First-principles data

* YLuF6 (Fm-3m): PET-MAD-S 1.6 (machine-learned potential) volume 19.9 Å^3/atom
* MgTa0.714Bi1.286O6 (P42/mnm), random alloy: r²SCAN ΔH$_{mix}$ 14.3 meV/atom, mixing enthalpy interaction parameter 0.281 eV per shared site, theoretical density 7.81 g/cm³, volume expansion relative to Vegard's rule 0.1 %
* β-SnSe (Cmcm): HSE06 with spin–orbit coupling 300 K conductivity-to-relaxation-time ratio (undoped) 0.00029 ×10¹⁸ per Ω m s, 600 K conductivity-to-relaxation-time ratio (undoped) 0.065 ×10¹⁸ per Ω m s, 900 K conductivity-to-relaxation-time ratio (undoped) 0.55 ×10¹⁸ per Ω m s
* Nb (110) (Im-3m)/Ca$_2$Sn (100) (Pnma) interface: r²SCAN+rVV10 (remark: this method failed a lab check: work of separation) work per unit area to separate the interface into two free surfaces 1.50 J m-2
* InGaAs (In fraction 0.3125)/Al$_{0.125}$Ga$_{0.875}$As$_{0.75}$Sb$_{0.25}$ heterostructure (substrate: GaAs(001)): HSE06 with spin–orbit coupling conduction band lineup (Al$_{0.125}$Ga$_{0.875}$As$_{0.75}$Sb$_{0.25}$ measured from In$_{0.3125}$Ga$_{0.6875}$As) 0.422 eV, valence band lineup (In$_{0.3125}$Ga$_{0.6875}$As measured from Al$_{0.125}$Ga$_{0.875}$As$_{0.75}$Sb$_{0.25}$) -0.202 eV, computed E$_g$(In$_{0.3125}$Ga$_{0.6875}$As) 0.878 eV, computed E$_g$(Al$_{0.125}$Ga$_{0.875}$As$_{0.75}$Sb$_{0.25}$) 1.10 eV
* Ni2HfSb (P63/mmc): r²SCAN median phonon energy weighted by contribution to the resistivity at 77 K 12 meV
* Y$_5$ZrIr$_6$ (Cmmm): r²SCAN elastic constant C$_{44}$ 58.0 GPa, elastic constant C$_{55}$ 59.4 GPa, elastic constant C$_{66}$ 22.9 GPa
* TaRuAl (I4mm): PET-MAD-S 1.6 (machine-learned potential) arithmetic mean of the Voigt and Reuss shear moduli 95.64 GPa, modulus of elasticity (Hill average) 243.0 GPa, C$_{11}$ 321.2 GPa, C$_{12}$ 126.7 GPa, C$_{13}$ 113.3 GPa, C$_{33}$ 250.9 GPa